Calculated properties

Formula; Space group; Theory; Melting temperature [K]; Heat of fusion by a potential corrected by DFT [kJ/mol]; Volume change on melting (DFT-corrected potential) [%]; experiment
In3 Pt2; P-3m1; PET-MAD corrected by r²SCAN, by thermodynamic integration; 1215; 94.5; 5.4; -
BaSrHf2O6; Pmma; PET-MAD corrected by r²SCAN, by thermodynamic integration; 2584; 330; 27.3; -
MgHg; Pm-3m; PET-MAD corrected by r²SCAN, by thermodynamic integration; 726; 19.0; 9.7; melting point = 627 °C
Al3 Ho2 Ni1; R-3m; PET-OMat corrected by r²SCAN, by thermodynamic integration; 1249; 103.2; 8.2; -
pentaniobium trisilicide (Nb₅Si₃); I4/mcm; PET-MAD corrected by r²SCAN, by thermodynamic integration; 2724; 408.8; 7.0; melting point = 2480 °C (β)
Ac2 O7 Sc2 Sr1; I4/mmm; PET-MAD corrected by r²SCAN, by thermodynamic integration; 2021; 263; 14.0; -
Ni2In3; P-3m1; PET-OMat corrected by r²SCAN, by thermodynamic integration; 1142; 102.5; 8.0; -
rutile ZnF2; P42/mnm; PET-MAD corrected by r²SCAN, by thermodynamic integration; 1140; 41.4; 17.0; melting point = 872 °C (tetragonal)
Ru1 Y3; Pnma; PET-MAD corrected by r²SCAN, by thermodynamic integration; 1384; 52.4; 2.0; -